First-principles data

With r²SCAN+rVV10, we obtain for trigonal RbScTe2 (P-3m1, #164) a cell volume V (Z = 1) of 135.5 Å³.

With optB86b-vdW, we obtain for monoclinic IrRu (C2/m, #12) a cell volume V (Z = 4) of 111.5 Å³.

With DFT-PBEsol, we obtain for Cu3Ag3Sn2 (Pmm2) a cell volume V of 129.1 Å³, a number of formula units Z of 1 and a volume per atom of 16.14 Å³.

Calculations on tetragonal CaFeCoSi2 (I-4m2, #119) with HSEsol yield a cell volume V (10 atoms) of 145.4 Å³.